Simulation summary

WLuO4 (P2/c) was studied in harmonic phonons (r2SCAN+U+rVV10, with PBEsol+U's Born charges), where its r2SCAN+U top-to-bottom frequency ratio of the first phonon gap (1 if gapless) equals 1.03, its zero-point vibrational energy (ZPVE) calculated with r2SCAN+U equals 67.3 meV atom⁻¹, its S_vib (298 K, r2SCAN+U) equals 121.2 J/(mol K) and its harmonic isochoric heat capacity at 298 K from r2SCAN with a Hubbard U correction equals 113.4 J/(mol K).
Within DFT (r2SCAN), Mn2Sc5C7 (Cmmm) is found to have an energy above hull (E_hull) of 19 meV atom⁻¹, a cohesive energy Ec of 6.22 eV per atom, a DOS at the Fermi level of 0.21 per eV per atom, a Sommerfeld constant without mass enhancement of 7.0 mJ/(mol K²) and a ρ of 4.22 g/cc.
γ-MgH2 (starting space group Pbcn) was studied in DFT (r2SCAN), where its lowest optical-branch frequency at the BZ center (negative for an imaginary mode) equals 191.2 1/cm, its isobaric heat capacity at 300 K equals 33.90 J/(mol K) and its entropy at 298.15 K equals 29.310 J/(mol K). In experiments on MgH2 (P42/mnm), the heat capacity is 8.443 cal/(mol K) (298 K) and the standard entropy is 31.09 J/(mol K) (298.15 K).
Within DFT (r2SCAN), beta-ZnPrPO is found to have a phonon entropy Sph(50 K) of 9.2 J/(mol K), a phonon entropy Sph(100 K) of 33.2 J/(mol K), a phonon entropy Sph(200 K) of 77.6 J/(mol K), a phonon entropy Sph(298 K) of 110.8 J/(mol K), a phonon entropy Sph(600 K) of 176.0 J/(mol K) and a phonon entropy Sph(1000 K) of 226.0 J/(mol K).
Hf3ScC2Se2 (P3m1) was studied in DFT (r2SCAN), where its energy above hull (E_hull) equals 62 meV atom⁻¹, its cohesive energy Ec equals 6.76 eV per atom, its DOS at the Fermi level equals 0.32 per eV per atom, its Sommerfeld constant without mass enhancement equals 6.08 mJ/(mol K²), its ρ equals 9.92 g/cc and its SOC-corrected formation energy equals -1.332 eV per atom.
Within PBEsol+DMFT, AlFe2B2 MAB phase (uniaxial strain ε = +3.6% along [100]) is found to have a Sommerfeld constant of 32.145 mJ/(mol K²).
Al2Zn5 (P4/mbm) was studied in DFT (r2SCAN), where its energy above hull (E_hull) equals 83 meV atom⁻¹, its cohesive energy Ec equals 1.99 eV per atom, its DOS at the Fermi level equals 0.32 per eV per atom, its Sommerfeld constant without mass enhancement equals 5.25 mJ/(mol K²) and its ρ equals 5.70 g/cc.
Within DFT (r2SCAN), Mg2EuH6 (P4/mmm) is found to have an energy above hull (E_hull) of 0.0 meV atom⁻¹, a cohesive energy Ec of 2.60 eV per atom, a DOS at the Fermi level of 0.011 per eV per atom, a Sommerfeld constant without mass enhancement of 0.27 mJ/(mol K²) and a ρ of 3.10 g/cc.
Within PBEsol+DMFT, Sn3Pd6Sr3AsP2 (Fmm2) is found to have a Sommerfeld constant of 10.62 mJ/(mol K²).
Within DFT (r2SCAN), Ba2Au3Ga5 (Ibam) is found to have an energy above hull (E_hull) of 7 meV atom⁻¹, a cohesive energy Ec of 3.46 eV per atom, a DOS at the Fermi level of 0.45 per eV per atom, a Sommerfeld constant without mass enhancement of 10.5 mJ/(mol K²), a ρ of 8.91 g/cc and a SOC-corrected formation energy of -0.616 eV per atom.
Within DFT (r2SCAN), Y2ScNiCu2Al3 (Amm2) is found to have an energy above hull (E_hull) of 16 meV atom⁻¹, a cohesive energy Ec of 4.46 eV per atom, a DOS at the Fermi level of 0.76 per eV per atom, a Sommerfeld constant without mass enhancement of 16.20 mJ/(mol K²) and a ρ of 5.03 g/cc.
Within PBEsol+DMFT, Al9TiTa2 (Fmmm) is found to have a Sommerfeld constant of 8.74 mJ/(mol K²).